Simulation summary

When C24H28B2CaN16O2 [P-1, no. 2] is calculated with r2SCAN+rVV10, the B NQCC (absolute value) is 0.053 MHz, the highest B NQR frequency is 0.029 MHz, the main component V_zz of the EFG tensor at O is -11.8 ×10²¹ V/m², the asymmetry parameter of the electric field gradient at O is 0.81, the O NQCC (absolute value) is 7.32 MHz and the highest O NQR frequency is 2.00 MHz. When N3 Ta4 Ti2 [Cm, no. 8] is calculated with r2SCAN meta-GGA, the theoretical density is 12.34 g cm⁻³, the mean nearest-neighbour distance is 2.114 Å, the a-axis lattice constant is 5.270 Å, the b lattice parameter is 9.055 Å, the lattice parameter c is 4.861 Å and the β (conventional cell) is 90.73 deg. We ran r2SCAN meta-GGA on La4 O4 S1 Se2 [Amm2, no. 38] and found that its highest infrared-active longitudinal optical mode frequency is 516 1/cm. When Mg4 O5 Zn1 [C2/m, no. 12] is calculated with r2SCAN meta-GGA, the dominant Raman mode frequency is 551 1/cm, the % of total integrated Raman intensity in the dominant peak is 20, the Raman scattering efficiency of the most intense mode is 4.6 ×10⁻⁹ per cm per sr, the Raman scattering efficiency integrated over the whole spectrum is 23 ×10⁻⁹ per cm per sr and the average electronic dielectric constant is 3.28. When fluorine substituting for selenium (F(Se)) in As1 Cu1 Ga2 Se2 [I-4m2, no. 119] (in the growth regime where the defect forms most readily) is calculated with r2SCAN with HSE06 band edges, the midgap formation energy is 1.69 eV. When Ni4 Pt5 W1 [P4/mmm, no. 123] is calculated with r2SCAN meta-GGA, the DOS(E_F) is 0.94 per eV per atom. We ran r2SCAN meta-GGA on Pd6AuSb [P-6m2] and found that its Sb 5p electron count per atom (filled states) is 3.0 and its Sb 5p-band center vs. E_F (occupied states) is -4.72 eV. When AlB2-type ZrB2 (-2% [0001] uniaxial strain) is calculated with HSE06 hybrid DFT, the calculated band gap is 0.00 eV. When SrAg2O2 [I41/amd] (no spin) is calculated with r2SCAN meta-GGA, the theoretical density is 6.68 g cm⁻³ and the cohesive energy is 3.92 eV atom⁻¹. We ran r2SCAN meta-GGA on InAl4AsSb4 [R3m] (-0.75% uniaxial strain along [11-20]) and found that its average volume per atom is 29.1 Å³ per atom. We ran r2SCAN meta-GGA on Na2AuP [Cmcm] and found that its linear pressure coefficient of E_g is -11.4 meV/GPa, its calculated change in band gap per unit volumetric strain is 0.40 eV, its calculated logarithmic volume derivative of the minimum direct bandgap is 0.02 eV and its bulk modulus of elasticity is 34.9 GPa. When the PrCd (100) (Pm-3m)/TiC (100) (Fm-3m) interface is calculated with r2SCAN+rVV10, the ideal work of separation (W_sep) is 2.13 J/m2, the shortest nearest-neighbour distance across the interface is 2.54 Å and the work function difference (film minus the substrate) is -1.77 eV. When Ba2Ni2Sn2N [C2/m] is calculated with r2SCAN meta-GGA, the shear modulus μ is 22.5 GPa, the modulus of elasticity is 58.2 GPa, the negative ratio of transverse to axial strain is 0.30, the theoretical density is 6.24 g cm⁻³, the bulk modulus of elasticity is 44.6 GPa and the A_U is 0.73. We ran r2SCAN+rVV10 on Al1 Br1 Te1 [P2_1/c, no. 14] and found that its calculated direct gap E_g^dir is 3.20 eV and its calculated band gap in the presence of spin-orbit coupling is 3.02 eV. We ran r2SCAN meta-GGA on Cu2 Ga2 Pt2 Zn1 [C2/m, no. 12] and found that its abs. cross section per particle volume (small sphere in water, 400–700 nm) is 20 μm²/μm³ and its abs. cross section per particle volume (small sphere in water, 700–1350 nm) is 4.7 μm²/μm³. We ran r2SCAN meta-GGA on Fe9BeAl17 [P4/mmm] and found that its theoretical density is 4.79 g cm⁻³, its energy above the convex hull of competing phases is 33 meV per atom, its cohesive energy is 4.18 eV atom⁻¹ and its total density of states (TDOS) at E_F is 0.18 per eV per atom. We ran r2SCAN meta-GGA on Sr2ScSbO6 [P21/c] (at 300 K) and found that its frequency at 50% cumulative lattice thermal conductivity is 68 1/cm and its frequency at 90% cumulative lattice thermal conductivity is 322 1/cm. When S on F's site in SnPO3F [P21/c] is calculated with r2SCAN+rVV10 with HSE06 band edges, the ZPL position for electron capture by a center of charge 0 is 2.73 eV, the Franck-Condon shift d_FC for capture of an electron by a center of charge 0 is 1.14 eV, the avg. phonon energy (e⁻ capture at q = 0) is 57 meV, the classical electron capture barrier for charge state 0 is 0.55 eV, the PL band maximum ħω_max for radiative capture of a CBM electron in charge state 0 is 1.59 eV and the free-to-bound emission linewidth at room temperature (electron capture in charge state 0) is 0.67 eV. When Co10 Fe1 Mn4 Si5 [R-3m, no. 166] is calculated with r2SCAN meta-GGA, the Mn 3d electron count per atom (filled states) is 5.8, the Mn 3d-band center vs. E_F (occupied states) is -2.55 eV, the Fe 3d electron count per atom (filled states) is 6.6, the Fe 3d-band center vs. E_F (occupied states) is -3.64 eV, the Co 3d electron count per atom (filled states) is 8.0 and the Co 3d-band center vs. E_F (occupied states) is -2.33 eV. We ran PBE0 on Ca2 Cs1 P2 Rb1 [P4mm, no. 99] and found that its calculated band gap is 2.91 eV. We ran r2SCAN meta-GGA on Au1 Cu4 Zn3 [Pmma, no. 51] and found that its DOS(E_F) is 0.26 per eV per atom. We ran r2SCAN+SOC on holes in Ca2 Mg1 Sb2 [Cmc2_1, no. 36] (remark: The undoped crystal's own electrons and holes change the coefficient by 10 μV/K or more up to 10¹⁸ per cm³ at 900 K, and the second set's often at heavier doping and lower temperature too. Those values hang on the gap, and on giving electrons and holes the same relaxation time. r2SCAN usually makes a gap too narrow. HSE06 gives these bands a gap of 0.85 eV) and found that its peak τ-scaled power factor σS²/τ at room temperature is 2.8 ×10¹⁰ W/(m K² s), its peak τ-scaled power factor σS²/τ at 600 K is 9.3 ×10¹⁰ W/(m K² s) and its peak τ-scaled power factor σS²/τ at 900 K is 17 ×10¹⁰ W/(m K² s). We ran HSE06 hybrid DFT on InAsO4 [I41/a] (on the lattice of BiAsO4) and found that its calculated band gap is 2.10 eV. When manganese substituting for silicon (Mn(Si)) in Se2 Si1 [P2_1/c, no. 14] is calculated with r2SCAN+rVV10, against HSE06's band edges, the donor transition level below the conduction band minimum is 3.06 eV, the acceptor energy level E_A measured from the top of the valence band is 1.34 eV, the deepest defect level measured from the nearest band edge is 1.34 eV, the defect emission peak energy is 1.49 eV and the classical carrier capture barrier ΔE_b is 1.32 eV.